First-principles data

r²SCAN gives Sr4PtAu3 (Pmm2) a partial DOS of Sr 4d states at E_F per eV and Sr atom of 0.51, a partial DOS of Pt 5d states at E_F per eV and Pt atom of 0.12 and a partial DOS of Au 5d states at E_F per eV and Au atom of 0.038. r²SCAN gives V3Cr2Mn (P4/mmm) a partial DOS of V 3d states at E_F per eV and V atom of 0.74, a partial DOS of Cr 3d states at E_F per eV and Cr atom of 0.48 and a partial DOS of Mn 3d states at E_F per eV and Mn atom of 0.39.